Crystal & Space group & Functional & Remark & Result \\
\hline
tungsten(IV) chloride & C2/m & r²SCAN-L & - & volume of the conventional unit cell 489.2 Å³; number of formula units Z 4; volume per atom 24.46 Å³ \\
CsAlSe$_2$ & C2/c & DFT (PBEsol) & - & cell volume V (16 atoms) 532.8 Å³ \\
vacancy-ordered double perovskite caesium hexachloroplatinate & Fm-3m & PET-MAD-S 1.6 (machine-learned potential) & - & cell volume (Z = 4) 1104 Å³ \\
Ba$_2$MgCdAu$_4$Zn$_2$ & C222 & hybrid DFT (HSE06) & - & cell volume V 493.0 Å³; number of atoms in the cell 20 \\
Hf$_5$In$_3$ & P4/mmm & DFT (PBEsol) & - & volume of the conventional unit cell (8 atoms) 169.7 Å³; volume per atom 21.21 Å³ \\
V$_7$Ir & Im-3m & mBEEF & doubtful: the cell isn't fully relaxed & cell volume V 209.5 Å³; number of formula units Z 2 \\
Hf$_4$ZrN$_5$ & I4/mmm & DFT (r2SCAN) & - & conventional cell volume (20 atoms) 231.9 Å³ \\
Sr$_2$SnTiO$_6$ & I4/m & rigid-ion Morse (force field) & doubtful & unit cell volume 254.7 Å³; number of atoms in the cell 20 \\
TiPb & Cmcm & DFT (PBEsol) & - & volume of the unit cell 170.8 Å³; number of atoms in the cell 8 \\
Ti$_3$Se$_5$ & C2/c & GFN1-xTB (tight binding) & - & unit cell volume 653.1 Å³; number of formula units Z 4; volume per atom 20.41 Å³ \\
KGaTe$_2$ & I4/mcm & r²SCAN+rVV10 & - & cell volume (Z = 4) 503.2 Å³ \\
Li$_2$Ca$_2$PAs & P-6m2 & DFT (r2SCAN) & - & unit-cell volume (6 atoms) 119.8 Å³ \\
delta′-dititanium nitride & - & DFT (PBE) & - & unit cell volume (Z = 4) 152.9 Å³ \\
Lu2SnSe & R-3m & DFT-LDA & - & unit cell volume (hexagonal axes) 281.9 Å³; number of formula units Z 3 \\
Fe2CoNi2 & I4mm & MEAM (force field) & - & cell volume (10 atoms) 114.0 Å³ \\
Mg$_3$AgCu$_2$ & P4/mmm & r²SCAN+SOC & - & unit cell volume 96.86 Å³; number of formula units Z 1 \\
LHO pyrochlore & - & DFT (PBEsol) & - & conventional cell volume 1228 Å³; number of atoms in the cell 88 \\
AlB2-type tungsten diboride & - & PET-OMat-S (machine-learned potential) & - & conventional cell volume (3 atoms) 26.75 Å³ \\
calcium thioaluminate & Pc & r²SCANh & - & volume of the conventional unit cell (Z = 2) 334.7 Å³ \\
Zn$_4$GeSi$_3$N$_8$ & P-4 & MACE-MPA-0+D3(BJ) (machine-learned potential) & - & unit cell volume 169.7 Å³; number of formula units Z 1; volume per atom 10.61 Å³ \\
spinel CuRh2S4 & Fd-3m & AM05 & - & cell volume 919.5 Å³; number of atoms in the cell 56 \\
Bi$_4$Ge$_6$O$_{17}$Se & P1 & r²SCANh & - & unit-cell volume 442.1 Å³; number of formula units Z 1; volume per atom 15.79 Å³ \\
HfNiCuIn & P-3m1 & DFT (r2SCAN) & - & conventional cell volume 128.4 Å³; number of formula units Z 2 \\
In$_4$NPAs$_2$ & P-4m2 & DFT (r2SCAN) & - & unit-cell volume (Z = 1) 192.3 Å³; volume per atom 24.04 Å³ \\
SrAgIn & Imm2 & HSE12s & - & cell volume V 339.8 Å³; number of formula units Z 4 \\
Hf$_3$ZrN$_2$ & Amm2 & SevenNet-0 (machine-learned potential) & - & unit cell volume 189.3 Å³; number of formula units Z 2 \\
B2 MgLi & Pm-3m & MEAM (force field) & - & cell volume 39.55 Å³; number of atoms in the cell 2 \\
TiCu$_2$Al & P4/mmm & MACE-MPA-0 (machine-learned potential) & doubtful: it relaxed to a cell whose proportions differ from the given one's by over 8% & unit-cell volume 54.72 Å³; number of atoms in the cell 4 \\
VTi$_2$SiC$_4$ & P3m1 & DFT (PBEsol) & - & unit-cell volume (Z = 1) 94.01 Å³; volume per atom 11.75 Å³ \\
Hf$_3$NiC & Cmcm & DFT (PBEsol) & - & volume of the unit cell 313.3 Å³; number of formula units Z 4 \\
Rh$_3$TlPb$_2$ & P6/mmm & DFT (r2SCAN) & - & unit-cell volume (6 atoms) 125.2 Å³ \\
CsK$_2$Cr$_3$Te$_6$ & C2/m & MACE-MPA-0 (machine-learned potential) & - & conventional cell volume 755.7 Å³; number of formula units Z 2 \\